Simulation summary

When Ag2P3O9 [P63/mcm] is calculated with r2SCAN, the formation energy is -1.76 eV per atom.
When C-type lutetium sesquioxide (no spin) is calculated with r2SCAN, the formation energy is -3.86 eV per atom. Experimentally, Lu2O3 (Ia-3) has a formation enthalpy of -449.8 kcal/mol, or -3.901 eV/atom (298 K).
We ran PBEsol on KBiSSe [Cm] and found that its formation energy is -0.81 eV per atom.
When CuGa2AsSe2 [I-4m2, #119] is calculated with PBEsol, the formation energy is -0.40 eV per atom.
When strontium silver germanide (Sr2AgGe) [Fm-3m, #225] is calculated with r2SCAN, the formation energy is -0.45 eV per atom.
When gallium tin bromide (GaSnBr5) [Cc, #9] is calculated with r2SCAN+rVV10, the formation energy is -0.83 eV per atom.
We ran r2SCAN on Sr3Rh2Zn3 [Pnma] and found that its formation energy is -0.37 eV per atom.
When InAu7Ge2 [I4/mmm] is calculated with PBEsol, the formation energy is 0.00 eV per atom.
When PaHI6 [C2/m, #12] is calculated with r2SCAN+rVV10, the formation energy is -0.76 eV per atom.
We ran r2SCAN+U on Mg4V2O9 [P-3c1] and found that its formation energy is -2.74 eV per atom.
When lanthanum scandium molybdenum oxide (La15ScMo8O48) [Cm, #8] is calculated with HSE06, the formation energy is -2.92 eV per atom.
When gadolinium platinum silicide (Gd4PtSi3) [Pm, #6] is calculated with r2SCAN, the formation energy is -0.92 eV per atom.
We ran r2SCAN on tantalum gallium germanide (Ta5Ga2Ge) [I4/mcm, #140] and found that its formation energy is -0.38 eV per atom.
We ran r2SCAN on Cd2Mg3ZnS2Se4 [P1, #1] and found that its formation energy is -1.16 eV per atom.
We ran r2SCAN on Y2Cu2O2TeSe [P4mm] and found that its formation energy is -2.10 eV per atom.
We ran r2SCAN on AgSO4 [P-1] and found that its formation energy is -1.01 eV per atom.
We ran r2SCAN on ScRh4Zn8 [I4/mmm] and found that its formation energy is -0.43 eV per atom.
When YSCl [Pmmn] is calculated with r2SCAN+rVV10, the formation energy is -2.55 eV per atom.
We ran r2SCAN on strontium indium zirconium oxide (Sr2InZrO6) [P2_1/c, #14] and found that its formation energy is -2.79 eV per atom.
When Pr2HfN2S2 [I4/mmm, #139] is calculated with r2SCAN (remark: doubtful: it includes the strain energy of another functional's geometry), the formation energy is -2.18 eV per atom.
When C14H15N3O5S2 [P1, #1] is calculated with r2SCAN+rVV10, the formation energy is -0.23 eV per atom.
We ran r2SCAN on the Ti-Cu-Ga compound Ti3CuGa2 [Cmmm, #65] and found that its formation energy is -0.41 eV per atom.
When the Pt-Co-Cu compound Pt2Co3Cu3 [R-3m, #166] (2 + 2 superlattice) is calculated with r2SCAN (remark: doubtful: it includes the strain energy of another functional's geometry), the formation energy is -0.09 eV per atom.
When Cd3Zn2Se3TeS [Cm, #8] is calculated with PET-OMat-S (machine-learned potential), the formation energy is -0.60 eV per atom.
When Zr3Pd4Sb4 [I-42m] is calculated with SCAN (remark: doubtful: it includes the strain energy of another functional's geometry), the formation energy is -0.92 eV per atom.
When fluorite-type LaH2 [Fm-3m] is calculated with r2SCAN, the formation energy is -0.73 eV per atom. When it is measured, the formation enthalpy is -48.3 kcal/mol (298 K).
We ran r2SCAN on Na2Si3O7 [P21/c] and found that its formation energy is -2.78 eV per atom.
When the Ag-Ni-Co compound AgNi2Co3 [P4/mmm, #123] is calculated with LDA (remark: doubtful: it includes the strain energy of another functional's geometry), the formation energy is 0.25 eV per atom.
We ran SCAN on lanthanum yttrium lutetium oxide (LaY4LuO9) [Cm, #8] (remark: doubtful: it includes the strain energy of another functional's geometry) and found that its formation energy is -3.87 eV per atom.
When Ba2In2BrF3 [Cmcm, #63] is calculated with r2SCAN, the formation energy is -2.79 eV per atom.
When (H3O)Cl·2H2O [Cc] is calculated with r2SCAN+rVV10, the formation energy is -1.04 eV per atom.
We ran r2SCAN+rVV10 on sodium thallium bromide (NaTl5Br6) [C2/m, #12] and found that its formation energy is -1.06 eV per atom.